Calculated properties

crystal & space group & system & functional & remark & result \\
\hline
TlK₂SbCl₆ & R3 & neutral vacant K site (VK) (site 1 of 2), calculated in a cell of 30 atoms & HSE12s & doubtful & net spin moment of the cell 0.500 μB; largest spin moment on one atom 0.105 μB \\
AgCsBr₂Cl & I4/mmm & neutral Br-on-Ag antisite (BrAg) (4-fold site), calculated in a cell of 30 atoms & HSE12 & doubtful & net spin moment of the cell 0.000 μB \\
GaIn₇P₂As₆ & Pmm2 & neutral Ga-on-As antisite (GaAs) (site 2 of 4), calculated in a cell of 32 atoms & HSE06 & doubtful & net spin moment of the cell 0.000 μB \\
RuLaBa₂O₆ & P1̄ & substitutional Lu impurity at the Ba site (LuBa), 1 out of 6 & r2SCAN & not the ground state & net spin moment of the cell 8 μB \\